Simulation summary

| Formula | Symmetry | Theory | Mean linear thermal expansion coefficient at 300 K [10⁻⁶/K] | Mean Grüneisen parameter at 300 K | Heat capacity at constant pressure at 300 K [J/(mol K)] | Entropy at 298.15 K [J/(mol K)] |
|---|---|---|---|---|---|---|
| Ca1 Ge3 Mg4 | #123 | r²SCAN | 15.80 | 1.483 | 190.40 | 257.28 |